Computed values

| Formula | Space group | System | Theory | Computed VBM–CBM gap [eV] |
|---|---|---|---|---|
| Cu2ZnCdV2O8 | C2/m | +4.5% biaxial strain in the (001) plane | HSE06 hybrid DFT | 2.7 |
| K2PbBeBr6 | R3 | - | HSE06 hybrid DFT | 4.7 |
| Cu2NiSiO6 | R3 | - | r2SCAN+U | 0.3 |
| La8Zr5Tc3O28 | R-3m | - | HSE06 hybrid DFT | 3.0 |
| Pt2MoO7 | C2 | - | r2SCAN meta-GGA | 0.2 |
| Rb3KAu2H6 | P-3m1 | - | HSE06 hybrid DFT | 2.8 |
| SrCu3Sn4O12 | Im-3 | - | AM05 | 0.6 |
| HfSnO4 | P2_1/c | - | DSH | 5.4 |
| Ag2S3 | C2/c | - | HSE06 hybrid DFT | 1.5 |
| Li2BaTe2 | I4/mmm | - | HSE06 hybrid DFT | 2.0 |
| SrZrPdTe3 | P2_1/m | - | DFT (PBEsol) | 0.0 |
| SrYCuSe3 | Pnma | - | HSE06 hybrid DFT | 1.9 |
| LaCuHgAu | C2/m | 2/2 superlattice | vdW-DF3-opt2 | 0.0 |
| CoIn2Se4 | I-4 | - | HSE06 hybrid DFT | 2.2 |
| Fr3P2Cl9 | P-3m1 | - | HSE06 hybrid DFT | 2.9 |
| C11H16Ag4I4N4 | P2/c | - | HSE06 hybrid DFT | 3.6 |